Q: What does r2SCAN+rVV10 give for RbLiThS3 in Cmcm?
A: The energy spacing of the two uppermost valence bands is 0.00 eV.